First-principles data

| crystal | space group | theory | avg. 1NN shell distance (Se site) [Å] |
|---|---|---|---|
| gallium sesquiselenide | C2/m | r2SCAN | 2.537 |